formula & symmetry & method & result \\
\hline
palmierite-type Ba3Nb2O8 & R-3m & DFT-r2SCAN & volume of the conventional unit cell (hexagonal axes) 679.8 Å³; number of formula units Z 3; volume per atom 17.43 Å³ \\
B2 nickel monoaluminide & - & RPBE & volume of the conventional unit cell (Z = 1) 24.80 Å³ \\
NaUF6 & R-3 & SevenNet-0 (machine-learned potential) & volume of the conventional unit cell (hexagonal axes) 398.8 Å³; number of formula units Z 3 \\
orthorhombic barium bromide & - & DFT-HSE06 & volume of the conventional unit cell (Z = 4) 419.2 Å³ \\
InGaAsSb & R3m, #160 & DFT-PBEsol & volume of the conventional unit cell (hexagonal axes) 340.3 Å³; number of formula units Z 3; volume per atom 28.36 Å³ \\
platinum & - & MS2 & volume of the conventional unit cell 59.54 Å³; number of atoms in the cell 4; volume per atom 14.89 Å³ \\
Sr2Ca4SeTe5 & C2/m, #12 & DFT-HSE06 & volume of the conventional unit cell 792.9 Å³; number of formula units Z 2 \\
ScAsO3 & R3m, #160 & rSCAN & volume of the conventional unit cell (hexagonal axes, Z = 3) 216.7 Å³ \\